DFT results

1. C17H14FeO3 (space group P-1): HSE06 calculated bandgap 3.25 eV
2. Be₃WN₄ (space group Pmc2₁): HSE06 calculated smallest direct gap 1.38 eV
3. aluminum monoxycarbide (space group P-4m2): r2SCAN phonon cutoff frequency 956 cm^-1, highest LO phonon frequency at Γ 956 cm^-1, mean phonon frequency 475 cm^-1, TD derived from the average phonon frequency 911 K, largest frequency gap in the phonon band structure 13 cm^-1, zero-point energy (ZPE) 88.3 meV/atom
4. Tb₂Re₃Si₅ (space group P4/mnc): r2SCAN 5d-projected electron count per Tb site in the occupied bands 2.3, band center ε_5d − EF of occupied Tb states -3.04 eV, 5d-projected electron count per Re site in the occupied bands 6.3, band center ε_5d − EF of occupied Re states -2.82 eV, 3p-projected electron count per Si site in the occupied bands 2.7, band center ε_3p − EF of occupied Si states -4.09 eV
5. tilasite (CaMg(AsO₄)F), substitutional Al impurity at the Mg site (Al_Mg), in the growth limit that most favours this defect: r2SCAN with HSE06 band edges formation energy for EF in the middle of the band gap -0.16 eV
6. Ca₃HoSb₃ (space group Cc): r2SCAN+rVV10 5d-projected electron count per Ho site in the occupied bands 2.0, 5s-projected electron count per Sb site in the occupied bands 1.7, DOS-weighted average of E − E_VBM over occupied Sb 5s states -8.94 eV, 5p-projected electron count per Sb site in the occupied bands 4.6, DOS-weighted average of E − E_VBM over occupied Sb 5p states -2.06 eV
7. RbLa2C6O6N6Cl (space group P63/m): r2SCAN electric field gradient (EFG) Vzz at rubidium nuclei -7.58 ×10²¹ V/m², asymmetry parameter of the electric field gradient at Rb 0.00, Rb NQCC (absolute value) 24.5 MHz, highest NQR transition frequency for Rb 12.2 MHz, electric field gradient (EFG) Vzz at lanthanum nuclei 3.51 ×10²¹ V/m², asymmetry parameter of the electric field gradient at La 0.00
8. KY(TeO3)2 (space group Pnma): HSE06 ion-clamped dielectric constant 3.20, RI 1.79, n_max − n_min 0.080, reflectance R (hν < Eg) 0.080, αe 17.8 Å³ per formula unit